Simulation summary

Ba5Se4S (Immm, #71) was studied in r²SCAN+rVV10, where its phonon entropy at 50 K equals 71 J/(mol K), its phonon entropy at 100 K equals 189 J/(mol K), its phonon entropy at 200 K equals 344 J/(mol K), its phonon entropy at 298 K equals 440 J/(mol K), its phonon entropy at 600 K equals 612 J/(mol K) and its phonon entropy at 1000 K equals 739 J/(mol K).

SrPdF4 (I4/mcm, #140) was studied in r²SCAN, where its Cv (T = 50 K) equals 30.6 J/(mol K), its Cv (T = 100 K) equals 71.4 J/(mol K), its Cv (T = 200 K) equals 113.4 J/(mol K), its Cv (T = 298 K) equals 130.2 J/(mol K), its Cv (T = 600 K) equals 144.0 J/(mol K) and its Cv (T = 1000 K) equals 147.6 J/(mol K).

Within r²SCAN, SrCoIn6 (P4/mmm) is found to have an energy above the convex hull of 64 meV/atom, a cohesive energy of 2.81 eV per atom, a DOS(EF) of 0.38 per eV per atom, an unenhanced Sommerfeld coefficient γ of 7.20 mJ/(mol K²) and a mass density of 6.93 g/cm3.

Within r²SCAN+rVV10, HfSnBi (P4/nmm, #129) is found to have an energy above the convex hull of 24 meV/atom, a cohesive energy of 4.50 eV per atom, a DOS(EF) of 0.42 per eV per atom, an unenhanced Sommerfeld coefficient γ of 2.94 mJ/(mol K²), a mass density of 11.51 g/cm3 and a formation energy E_f calculated with spin–orbit coupling (SOC) of -0.274 eV per atom.

Within r²SCAN, Sc2CH2 (P-3m1, #164) is found to have an energy above the convex hull of 0.0 meV/atom, a cohesive energy of 4.81 eV per atom, a DOS(EF) of 0.10 per eV per atom, an unenhanced Sommerfeld coefficient γ of 1.20 mJ/(mol K²) and a mass density of 3.20 g/cm3.

Within r²SCAN, Sc2NbCo2 (Immm) is found to have an energy above the convex hull of 125 meV/atom, a cohesive energy of 4.90 eV per atom, a DOS(EF) of 0.69 per eV per atom, an unenhanced Sommerfeld coefficient γ of 8.15 mJ/(mol K²) and a mass density of 5.92 g/cm3.

Within r²SCAN, harmonic, at constant volume, C49 titanium disilicide (TiSi2) (Cmcm, #63) is found to have a molar heat capacity at constant volume at 298 K (harmonic, r²SCAN) of 63.0 J/(mol K). In the lab, TiSi2 (Fddd) shows a heat capacity of 65.5 J/(mol K) (298.15 K).

Within r²SCAN+rVV10, harmonic, Mg6Se5S (C2/m, #12) is found to have an edge wavenumber ratio ν_high/ν_low for the first gap in the r2SCAN lattice vibration spectrum (1 in the absence of a gap) of 1, a zero-point vibrational energy (ZPVE) from the r2SCAN meta-GGA of 33.3 meV/atom and a vibrational entropy S_vib at 298 K (r2SCAN) of 374 J/(mol K).

Hf4ZnSnN2 (P-6m2, #187) was studied in r²SCAN, where its energy above the convex hull equals 98 meV/atom, its cohesive energy equals 6.04 eV per atom, its DOS(EF) equals 0.28 per eV per atom, its unenhanced Sommerfeld coefficient γ equals 5.28 mJ/(mol K²), its mass density equals 11.98 g/cm3 and its formation energy E_f calculated with spin–orbit coupling (SOC) equals -1.069 eV per atom.

Within r²SCAN+U, MnZr(AsO4)2 (I-4m2, #119) is found to have a Cv (T = 50 K) of 29 J/(mol K), a Cv (T = 100 K) of 92 J/(mol K), a Cv (T = 200 K) of 175 J/(mol K), a Cv (T = 298 K) of 218 J/(mol K), a Cv (T = 600 K) of 271 J/(mol K) and a Cv (T = 1000 K) of 288 J/(mol K).

Within r²SCAN, SrAlON (Pca2_1, #29) is found to have a Cv (T = 50 K) of 13.6 J/(mol K), a Cv (T = 100 K) of 32.0 J/(mol K), a Cv (T = 200 K) of 58.8 J/(mol K), a Cv (T = 298 K) of 74.0 J/(mol K), a Cv (T = 600 K) of 91.6 J/(mol K) and a Cv (T = 1000 K) of 96.4 J/(mol K).

Within r²SCAN, Suzuki-type Li6MgBr8 (Fm-3m) is found to have a Cv (T = 50 K) of 138 J/(mol K), a Cv (T = 100 K) of 260 J/(mol K), a Cv (T = 200 K) of 336 J/(mol K), a Cv (T = 298 K) of 356 J/(mol K), a Cv (T = 600 K) of 369 J/(mol K) and a Cv (T = 1000 K) of 372 J/(mol K).